Simulation summary

When Co2MnSi (P4/mmm) is calculated with r2SCAN, the energy above the convex hull is 77 meV/atom, the E_coh per atom is 4.75 eV per atom, the DOS(EF) is 0.31 per eV per atom, the bare Sommerfeld coefficient is 2.88 mJ/(mol K²) and the density is 7.61 g cm⁻³.